First-principles data

## LuBi2O4Cl in #123
r2SCAN results
square root of the c-axis mean-square displacement (MSD) of Cl at 298 K: 0.136 Å
rms displacement of Cl perpendicular to c at 298 K: 0.124 Å

## BaMnSiSe4 in P21/m
r2SCAN+rVV10 results
square root of the a-axis mean-square displacement of Ba at 298 K: 0.119 Å
RMS atomic displacement (Ba, b axis, 298 K): 0.137 Å
square root of the c-axis mean-square displacement (MSD) of Ba at 298 K: 0.107 Å
square root of the a-axis mean-square displacement of Mn at 298 K: 0.127 Å
RMS atomic displacement (Mn, b axis, 298 K): 0.140 Å
square root of the c-axis mean-square displacement (MSD) of Mn at 298 K: 0.121 Å

## MnInCrS4 in Imma
r2SCAN results
square root of the a-axis mean-square displacement of Mn at 298 K: 0.095 Å
RMS atomic displacement (Mn, b axis, 298 K): 0.097 Å
square root of the c-axis mean-square displacement (MSD) of Mn at 298 K: 0.093 Å
square root of the a-axis mean-square displacement of In at 298 K: 0.102 Å
RMS atomic displacement (In, b axis, 298 K): 0.089 Å
square root of the c-axis mean-square displacement (MSD) of In at 298 K: 0.096 Å

## BaLaAgO3 in #11
r2SCAN results
square root of the a-axis mean-square displacement of Ag at 298 K: 0.156 Å
RMS atomic displacement (Ag, b axis, 298 K): 0.151 Å
square root of the c-axis mean-square displacement (MSD) of Ag at 298 K: 0.103 Å
square root of the a-axis mean-square displacement of Ba at 298 K: 0.116 Å
RMS atomic displacement (Ba, b axis, 298 K): 0.101 Å
square root of the c-axis mean-square displacement (MSD) of Ba at 298 K: 0.153 Å